- NiPdAg3 (P2/m): PBEsol+DMFT calculated band gap 0.0 eV
- Nb3Na2Cl9 (C2/m): hybrid DFT (HSE06) calculated band gap 1.5 eV
- Bi3SbNb4O16 (P1): DFT (r2SCAN) calculated band gap 2.9 eV
- Ga3Co2Fe (P4/mmm), +3% isotropic strain within the (001) plane: DFT-PBEsol calculated band gap 0.0 eV